Computed values

Crystal; Functional; Remark; Refractive index (1550 nm)
non-crystalline Ge₀.₁₄As₀.₁₈Se₀.₆₈; r2SCAN with HSE06's shift; a learned potential made the glass; 2.563
non-crystalline As₀.₂₁Se₀.₆₇S₀.₁₂; r2SCAN with HSE06's shift; a learned potential made the glass; 2.635
non-crystalline Si–Se (10 at.% Si and 90 at.% Se); r2SCAN with HSE06's shift; a learned potential made the glass; 2.454
non-crystalline Ge₀.₁₆Sb₀.₃₄S₀.₅; r2SCAN with HSE06's shift; a learned potential made the glass; 3.094
amorphous Ge35Sb14Se29Te22; r2SCAN with HSE06's shift; a learned potential made the glass; 4.291
amorphous Si12Ge9Te60Se19; r2SCAN with HSE06's shift; a learned potential made the glass; 3.716
non-crystalline Ge₀.₃₉Sb₀.₂₃S₀.₃₈; r2SCAN with HSE06's shift; a learned potential made the glass; 4.017
non-crystalline Ge–Se (40 at.% Ge and 60 at.% Se); r2SCAN with HSE06's shift; a learned potential made the glass; 2.819
non-crystalline Ge₀.₃Te₀.₃₄Se₀.₃₆; r2SCAN with HSE06's shift; a learned potential made the glass; 3.214
amorphous Ge8Si8Se75Te9; r2SCAN with HSE06's shift; a learned potential made the glass; 2.610
amorphous Ga25Si11Se36S28; r2SCAN with HSE06's shift; a learned potential made the glass; 2.269
amorphous Sb38As15Se47; r2SCAN with HSE06's shift; a learned potential made the glass; 3.640
amorphous Ge47Te36Se17; r2SCAN with HSE06's shift; a learned potential made the glass; 4.325
non-crystalline Ge₀.₁₇As₀.₁Te₀.₇₃; r2SCAN with HSE06's shift; a learned potential made the glass; 4.415
amorphous Si26Se74; r2SCAN with HSE06's shift; a learned potential made the glass; 2.151
amorphous Ge48Se52; r2SCAN with HSE06's shift; a learned potential made the glass; 3.400
non-crystalline Ge₀.₂₂Si₀.₂₈Se₀.₅; r2SCAN with HSE06's shift; a learned potential made the glass; 2.714
non-crystalline Ga₀.₀₉Ge₀.₃₁Te₀.₂₇Se₀.₃₃; r2SCAN with HSE06's shift; a learned potential made the glass; 3.557
non-crystalline Sb₀.₀₅Se₀.₉₅; r2SCAN with HSE06's shift; a learned potential made the glass; 2.723
non-crystalline Ge₀.₀₆Te₀.₃₇Se₀.₅₇; r2SCAN with HSE06's shift; a learned potential made the glass; 3.568
amorphous Ge23Sb20S38Te19; r2SCAN with HSE06's shift; a learned potential made the glass; 3.347